{"compound": "Al4SnSiO10", "space_group": "Amm2", "method": "MACE-MPA-0 (machine-learned potential)", "conventional cell volume [Å³]": 332.4, "number of formula units Z": 2, "volume per atom [Å³]": 10.39}
{"compound": "CSi₄", "space_group": "P1, #1", "method": "SevenNet-l3i5 (machine-learned potential)", "conventional cell volume (Z = 2) [Å³]": 157.8, "volume per atom [Å³]": 15.78}
{"compound": "CdS", "space_group": "R3m, #160", "method": "HSE", "conventional cell volume (hexagonal axes, 18 atoms) [Å³]": 458.9, "volume per atom [Å³]": 25.50}
{"compound": "Sn₄Ga₃AuBa₂", "space_group": "P4̄m2, #115", "method": "r²SCAN", "conventional cell volume (Z = 1) [Å³]": 269.9, "volume per atom [Å³]": 26.99}
{"compound": "BaSiTe₃", "space_group": "C2/m, #12", "method": "GGA-PBEsol", "conventional cell volume [Å³]": 685.1, "number of formula units Z": 4}
{"compound": "Mg2Ni5CuB", "space_group": "I4mm", "method": "r²SCAN", "conventional cell volume [Å³]": 203.9, "number of atoms in the cell": 18}
{"compound": "NbLiO₃", "space_group": "C2/c, #15", "method": "GGA-PBE", "conventional cell volume (Z = 8) [Å³]": 495.1}
{"compound": "MoHf₃C₄", "space_group": "Cmmm, #65", "method": "r²SCAN", "conventional cell volume (Z = 2) [Å³]": 189.4}